{"compound": "ordered CaTe0.25Se0.75", "space_group": "R-3m", "method": "diffusion Monte Carlo on cohesion (with LDA's fixed nodes)", "DMC cohesive energy [eV/atom]": 4.45}
{"compound": "Cs2PBr5", "space_group": "I4mm", "method": "diffusion Monte Carlo on cohesion (with LDA's fixed nodes)", "DMC cohesive energy [eV/atom]": 2.68}
{"compound": "calcium zirconium nitride (Ca4ZrN4)", "space_group": "P-1", "method": "diffusion Monte Carlo on cohesion (with LDA's fixed nodes)", "DMC cohesive energy [eV/atom]": 4.88}
{"compound": "silicon dioxide", "space_group": "C2/m", "observed": "SiO2 (phase not stated): cohesive energy = 1864.9 kJ/mol (298 K)", "method": "diffusion Monte Carlo on cohesion (with LDA's fixed nodes)", "DMC cohesive energy [eV/atom]": 6.46}